Calculated properties

r2SCAN+rVV10 gives tin hafnium zinc oxide glass (Sn0.65Hf0.28Zn0.07O1.93) (remark: a learned potential made the glass) a density of 7.323 g/cm³, a Young's modulus of 137.329 GPa, a mean coordination of the cations of 5.966, a mean bond length of 2.078 Å and a formation energy of -2.300 eV/atom.
r²SCAN predicts that BaMn6Fe2Ga2As2 (space group I4/mmm, tetragonal) has a density of 6.57 g/cm³, an energy above competing phases of 75 meV/atom, a cohesive energy of 3.65 eV/atom and a states at Fermi level of 0.42 per eV per atom.
r2SCAN+rVV10 predicts that SiAlBaON glass (26.1 at.% Si, 10.3 at.% Al, 3.2 at.% Ba, 39.9 at.% O and 20.6 at.% N) (remark: a learned potential made the glass) has a density of 3.00 g/cm³.
r2SCAN+rVV10 predicts that Ta2ReMn (space group Fm-3m, cubic) has a density of 16.51 g/cm³, an energy above competing phases of 28 meV/atom, a cohesive energy of 7.34 eV/atom and a states at Fermi level of 0.22 per eV per atom.
r²SCAN predicts that amorphous Fe58B22Ga20 (remark: a learned potential made the glass) has a density of 7.285 g/cm³, a mean coordination of 11.645, a mean bond length of 2.476 Å and a formation energy of 0.011 eV/atom.
r²SCAN predicts that Ca2Pd4Sn3 (space group Cmce) has a density of 7.67 g/cm³, an energy above competing phases of 12 meV/atom, a cohesive energy of 4.11 eV/atom and a states at Fermi level of 0.39 per eV per atom.
r²SCAN gives ZrTaN3 (space group C2221, orthorhombic) a density of 9.28 g/cm³, an energy above competing phases of -5 meV/atom, a cohesive energy of 7.13 eV/atom and a states at Fermi level of 0.01 per eV per atom.
r²SCAN gives cubic La2O3 (space group Ia-3) a density of 5.87 g/cm³ and a cohesive energy of 6.96 eV/atom. As measured, La2O3 (Ia-3) has a density of 5.898 g/cm³ (cubic). As measured, La2O3 (P-3m1) has a cohesive energy of 7.0141 eV per atom (0 K).
r2SCAN+D4 predicts that alpha-dibismuth triselenide has a density of 7.41 g/cm³ and an energy above competing phases of -73 meV/atom. In the lab, it shows a density of 7.66 g/cm³.
r²SCAN predicts that Ca2LaAu3 (space group Cmmm) has a density of 9.10 g/cm³, an energy above competing phases of 36 meV/atom, a cohesive energy of 3.90 eV/atom and a states at Fermi level of 0.59 per eV per atom.
r²SCAN predicts that C14 NbMn2 has a density of 7.65 g/cm³, an energy above competing phases of -38 meV/atom, a cohesive energy of 4.35 eV/atom and a states at Fermi level of 0.78 per eV per atom.
r2SCAN+U+rVV10 gives Fe9O11(OH)4Br (space group P1, triclinic) a density of 4.09 g/cm³ and an energy above competing phases of 58 meV/atom.
r²SCAN gives Pd3InSnBi (space group R3, rhombohedral) a density of 10.14 g/cm³, a mean distance to the nearest neighbour of 2.758 Å, a lattice constant a of 6.347 Å, a lattice constant c of 10.72 Å and a mean distance from the Pd site to its 8 nearest neighbours of 2.851 Å.
r2SCAN+rVV10 gives boron germanium titanium oxide glass (B0.62Ge0.2Ti0.18O1.69) (remark: a learned potential made the glass) a density of 2.631 g/cm³, a Young's modulus of 36.522 GPa, a mean coordination of the cations of 3.536, a mean bond length of 1.565 Å and a formation energy of -2.475 eV/atom.
r²SCAN gives Ba4Sc3TcO12 (space group R-3m, rhombohedral) a density of 5.74 g/cm³, an energy above competing phases of -51 meV/atom and a cohesive energy of 6.13 eV/atom.
r2SCAN+rVV10 gives SiSO4 (space group P1, triclinic) a density of 2.74 g/cm³.
r²SCAN predicts that YScMg14 (space group Amm2, orthorhombic) has a density of 2.11 g/cm³, an energy above competing phases of 4 meV/atom, a cohesive energy of 2.04 eV/atom and a states at Fermi level of 0.55 per eV per atom.
r2SCAN+rVV10 predicts that SbS glass (remark: a learned potential made the glass) has a density of 4.47 g/cm³.
r²SCAN predicts that YCu2Ge2 (space group P4/nmm) has a density of 7.15 g/cm³.
r2SCAN+U gives BaCr2RuO6 (space group P2/m, monoclinic) a density of 5.13 g/cm³ and an energy above competing phases of 49 meV/atom.
r²SCAN predicts that Y2MoO5 (space group P-1, triclinic) has a density of 5.62 g/cm³, an energy above competing phases of 48 meV/atom and a cohesive energy of 6.73 eV/atom.
r²SCAN predicts that Co7NiSi16 (space group Fm-3m) has a density of 5.08 g/cm³, an energy above competing phases of -1 meV/atom, a cohesive energy of 5.10 eV/atom and a states at Fermi level of 0.31 per eV per atom.
r2SCAN+rVV10 gives SnMo4S3Se7 (space group P3m1) a density of 6.142 g/cm³, a mean distance to the nearest neighbour of 2.522 Å, a lattice constant a of 3.430 Å, a lattice constant c of 30.56 Å and a mean distance from the Mo site to its 6 nearest neighbours of 2.517 Å.
r2SCAN+rVV10 predicts that Y2AlTe (space group Cmcm, orthorhombic) has a density of 5.11 g/cm³, an energy above competing phases of -18 meV/atom, a cohesive energy of 4.81 eV/atom and a states at Fermi level of 0.60 per eV per atom.